{"compound": "TlLaOSe", "space_group": "R-3m", "method": "r2SCAN meta-GGA", "cell volume V (hexagonal axes) [Å³]": 615.4, "number of atoms in the cell": 24}
{"compound": "triclinic Cs2AgTaTe4", "space_group": "P-1, No. 2", "method": "r²SCAN+rVV10", "cell volume V (16 atoms) [Å³]": 631.7}
{"compound": "tetragonal CsPb2I4Cl", "space_group": "I4/mcm, No. 140", "method": "r²SCAN+rVV10", "cell volume V [Å³]": 1217, "number of atoms in the cell": 32}
{"compound": "orthorhombic RhSb", "space_group": "Pnma, No. 62", "method": "DFT (PBEsol)", "cell volume V (8 atoms) [Å³]": 145.8, "volume per atom [Å³]": 18.22}
{"compound": "orthorhombic Li2GeSSe2", "space_group": "Cmc21, No. 36", "method": "optB88-vdW", "cell volume V [Å³]": 552.6, "number of formula units Z": 4}
{"compound": "Ag2OF2", "space_group": "I-4m2", "method": "r2SCAN meta-GGA", "cell volume V (10 atoms) [Å³]": 143.2}
{"compound": "orthorhombic LuNiSi3", "space_group": "Cmmm, No. 65", "method": "r2SCAN meta-GGA", "cell volume V (20 atoms) [Å³]": 312.4}
{"compound": "tetragonal TiCrN", "space_group": "P4/nmm, No. 129", "method": "MACE-MPA-0 (machine-learned potential)", "cell volume V [Å³]": 62.75, "number of formula units Z": 2}
{"compound": "orthorhombic MnCoSi", "method": "DFT (PBEsol)", "cell volume V [Å³]": 137.0, "number of atoms in the cell": 12}
{"compound": "TaNb3RuN5", "space_group": "P3m1", "method": "PET-OMat-S (machine-learned potential)", "cell volume V [Å³]": 109.6, "number of formula units Z": 1}
{"compound": "cubic Mn7FeO10Cl3", "space_group": "Fm-3m, No. 225", "method": "r²SCAN+U", "cell volume V [Å³]": 2271, "number of atoms in the cell": 168}
{"compound": "tetragonal Fe5Ir4", "space_group": "I4/mmm, No. 139", "method": "r2SCAN meta-GGA", "cell volume V [Å³]": 238.7, "number of atoms in the cell": 18}
{"compound": "rhombohedral SrTiO3", "space_group": "R-3, No. 148", "method": "PET-OMat-S (machine-learned potential)", "cell volume V (hexagonal axes, Z = 6) [Å³]": 408.4}
{"compound": "KMgBi", "space_group": "P4/nmm", "method": "r2SCAN meta-GGA", "cell volume V (Z = 2) [Å³]": 201.4}
{"compound": "tetragonal PbCaZr2O6", "space_group": "P4/mmm, No. 123", "method": "SevenNet-l3i5 (machine-learned potential)", "cell volume V (Z = 1) [Å³]": 146.7}
{"compound": "zinc-blende GaSb", "space_group": "F-43m", "method": "DFT (PBE)", "cell volume V [Å³]": 240.1, "number of formula units Z": 4, "volume per atom [Å³]": 30.01}
{"compound": "tetragonal Ti5Zn2Ga", "space_group": "I4/mmm, No. 139", "method": "r2SCAN meta-GGA", "cell volume V (16 atoms) [Å³]": 253.8, "volume per atom [Å³]": 15.86}
{"compound": "Ge2CO6", "space_group": "C222", "method": "PBEsol+D3", "cell volume V [Å³]": 234.4, "number of formula units Z": 2}
{"compound": "trigonal PbClI", "space_group": "P3m1, No. 156", "method": "r²SCAN+rVV10", "cell volume V (Z = 1) [Å³]": 108.6}
{"compound": "Li4SrAs2", "space_group": "R-3m", "method": "PET-MAD-S 1.6 (machine-learned potential)", "cell volume V (hexagonal axes) [Å³]": 402.8, "number of formula units Z": 3}
{"compound": "tetragonal CuGaTe2", "space_group": "P-4m2, No. 115", "method": "DFT (PBEsol)", "cell volume V [Å³]": 107.1, "number of atoms in the cell": 4, "volume per atom [Å³]": 26.78}
{"compound": "monoclinic CrMoO6", "space_group": "Pm, No. 6", "method": "PET-OMAD-S+D3(BJ) (machine-learned potential)", "cell volume V [Å³]": 113.2, "number of formula units Z": 1}
{"compound": "tetragonal Pb2SnTiO6", "space_group": "P4/mmm, No. 123", "method": "DFT (PBEsol)", "cell volume V [Å³]": 128.1, "number of formula units Z": 1, "volume per atom [Å³]": 12.81}
{"compound": "vacancy-ordered double perovskite Cs2TeI6", "method": "MACE-MPA-0 (machine-learned potential)", "cell volume V [Å³]": 1785, "number of formula units Z": 4, "volume per atom [Å³]": 49.58}
{"compound": "orthorhombic WTe2", "space_group": "Pmn21, No. 31", "method": "PBE+U", "cell volume V [Å³]": 405.2, "number of formula units Z": 4, "volume per atom [Å³]": 33.77}
{"compound": "rhombohedral BaSrO2", "space_group": "R-3m, No. 166", "method": "DFT (PBE)", "cell volume V (hexagonal axes) [Å³]": 234.3, "number of atoms in the cell": 12}
{"compound": "hexagonal UPtAs", "space_group": "P63/mmc, No. 194", "method": "r2SCAN meta-GGA", "cell volume V (Z = 2) [Å³]": 126.3}
{"compound": "orthorhombic Sr4Mn6SO16", "space_group": "Fmm2, No. 42", "method": "PBE+U", "cell volume V [Å³]": 1722, "number of atoms in the cell": 108}
{"compound": "tetragonal CdZn3O4", "space_group": "P-4m2, No. 115", "method": "r2SCAN meta-GGA", "cell volume V [Å³]": 103.1, "number of formula units Z": 1}
{"compound": "Ca4Cl5F3", "space_group": "P-43m", "method": "DFT (PBEsol)", "cell volume V [Å³]": 246.6, "number of formula units Z": 1, "volume per atom [Å³]": 20.55}
{"compound": "orthorhombic Ag2NiScF7", "space_group": "Imm2, No. 44", "method": "r²SCAN+U", "cell volume V (Z = 4) [Å³]": 608.5}
{"compound": "rhombohedral CoZnTe2", "space_group": "R3m, No. 160", "method": "SevenNet-0 (machine-learned potential)", "cell volume V (hexagonal axes) [Å³]": 315.5, "number of atoms in the cell": 12, "volume per atom [Å³]": 26.29}